compound, space group, theory, result
antifluorite beryllium carbide, -, DFT (PBEsol), cell volume V 80.04 Å³; number of formula units Z 4; volume per atom 6.670 Å³
ThAuAs, Pnma, r2SCAN+rVV10, cell volume V (Z = 4) 273.5 Å³; volume per atom 22.79 Å³
cubic perovskite strontium hafnate, -, PBE0, cell volume V 69.90 Å³; number of atoms in the cell 5
Al3Te4 (aluminum telluride), "R-3m, rhombohedral", r2SCAN+rVV10, cell volume V (hexagonal axes) 565.3 Å³; number of formula units Z 3; volume per atom 26.92 Å³
sodium cerate (Na2CeO3), "C2/c, monoclinic", DFT (r2SCAN), cell volume V 683.0 Å³; number of formula units Z 8
PbGeS2, "P4/mmm, tetragonal", DFT (r2SCAN), cell volume V (4 atoms) 94.23 Å³
ZnNiMnO4 (zinc nickel manganese oxide), "P4_122, tetragonal", r2SCAN+U, cell volume V 283.6 Å³; number of formula units Z 4; volume per atom 10.13 Å³
Pt-Cu compound Pt2Cu3, "R-3m, rhombohedral", DFT (r2SCAN), "cell volume V (hexagonal axes, 15 atoms) 198.6 Å³"
Zr-Ga compound ZrGa, "I4_1/amd, tetragonal", DFT (r2SCAN), cell volume V 307.2 Å³; number of formula units Z 8
Ir-Pd-Zn compound Ir2PdZn4, "I4/mmm, tetragonal", r2SCAN+SOC, cell volume V (Z = 2) 210.2 Å³; volume per atom 15.01 Å³
tetragonal sodium thiophosphate, -, BLYP, cell volume V 374.4 Å³; number of atoms in the cell 16; volume per atom 23.40 Å³
MgBi2HfO6 (magnesium bismuth hafnium oxide), "R3, rhombohedral", DFT (r2SCAN), "cell volume V (hexagonal axes, Z = 3) 406.5 Å³; volume per atom 13.55 Å³"
LiCrUSe4 (lithium chromium uranium selenide), "Imma, orthorhombic", DFT (r2SCAN), cell volume V (28 atoms) 694.7 Å³
Ta-V-W-Mo compound TaVW4Mo2, "P-4m2, tetragonal", DFT (r2SCAN), cell volume V (Z = 1) 125.7 Å³
indium(I) selenide (In2Se), "P6_3/mmc, hexagonal", DFT (PBEsol), cell volume V 161.6 Å³; number of formula units Z 2; volume per atom 26.94 Å³
Pu7SeBr12, "R-3, rhombohedral", r2SCAN+U, "cell volume V (hexagonal axes, 60 atoms) 2120 Å³"